Calculated properties

| Formula | Space group | System | Functional | Result |
|---|---|---|---|---|
| Ba3ZrSn2O9 | P-3m1 | at 300 K | DFT-r2SCAN | median free path of the heat carriers 20 nm; median phonon group velocity (heat-carrying modes) 3.1 km s⁻¹; median τ_ph (heat carriers) 7.9 ps |
| ZnBeTe2 | P-4m2 | - | a model fitted to full electron-phonon transport (PBEsol, on bands fitted to HSE06's, with spin-orbit coupling) | p-type PF_max (averaged over directions, model fitted to full electron-phonon matrix elements) 9.0 μW/(cm K²) |
| Ta12NbO33 | C2 | - | DFT-r2SCAN | total spin mag. moment incl. SO coupling 0.99 μB per formula unit |
| ordered AgIn0.5Ga0.5S2 | I-4 | - | SCAN0 | calculated minimum direct energy gap 2.712 eV |
| VMoPt2 | Cmmm | - | DFT-r2SCAN | resistivity–mean free path product along the worst axis 13.2 ×10⁻¹⁶ Ω m² |
| O3-NaTiS2 | R-3m | (10-11) surface, ending in half a plane of Na over S | DFT-r2SCAN | surface energy σ 0.56 J/m² |
| P-Cu2WS4 | - | - | r2SCAN and r2SCAN+rVV10 | largest linear electro-optic coefficient 1.27 pm/V; max. electro-optic FOM (n³r) 16.3 pm/V; maximum electro-optic figure of merit n³r/ε (ε along the field) 2.64 pm/V |
| Mo12P7 | P-6 | - | DFT-r2SCAN | per-atom electron population of the occupied Mo(4d) states 5.4; Mo 4d-band center vs. E_F (occupied states) -3.17 eV; per-atom electron population of the occupied P(3p) states 3.4; P 3p-band center vs. E_F (occupied states) -5.41 eV |
| MnCoPtZn | F-43m | - | DFT-r2SCAN | reflectivity for light of wavelength 450 nm 54 %; reflectivity for light of wavelength 550 nm 52 %; reflectivity for light of wavelength 633 nm 53 %; reflectivity for light of wavelength 650 nm 52 % |
| Pt2CuAl | P4mm | - | DFT-PBEsol | ΔH_f -0.46 eV atom⁻¹ |
| Sr2YPd9 | R-3m | - | DFT-r2SCAN | resistivity–mean free path product along the worst axis 31.9 ×10⁻¹⁶ Ω m² |
| Cu2B2S3Se | C2 | - | DFT-r2SCAN | wavenumber of the lowest-lying optical phonon at the Brillouin zone centre (negative if imaginary) 89.63 cm^-1; average high-frequency dielectric constant 8.079; isotropically averaged refractive index n(λ → ∞) 2.842 |